DFT results

[HSE] Sc2CdGa3 (P3m1, #156): volume of the unit cell = 113.3 Å³, number of formula units Z = 1
[r2SCAN+rVV10] Hf2ZrN4 (Cmcm, #63): conventional cell volume (28 atoms) = 333.2 Å³, volume per atom = 11.90 Å³
[GGA-PBEsol] Ta2V2CN3 (Fmm2): volume of the unit cell = 311.0 Å³, number of atoms in the cell = 32
[GGA-PBEsol] Ru4NiPt3P4 (P-43m): unit cell volume (Z = 1) = 166.6 Å³
[optB86b-vdW] CsSCN (Pnma): conventional cell volume (16 atoms) = 409.4 Å³, volume per atom = 25.59 Å³
[PET-OMat-S (machine-learned potential)] Sc2Ru3Pd3C2 (P-4m2, #115): unit-cell volume = 140.5 Å³, number of atoms in the cell = 10
[r2SCAN+U, at 300 K with vibrations] monazite CePO4: unit cell volume (Z = 4) = 306.0 Å³
[r2SCAN+rVV10] PbPu2Cl8 (C2/m): unit-cell volume = 669.5 Å³, number of atoms in the cell = 22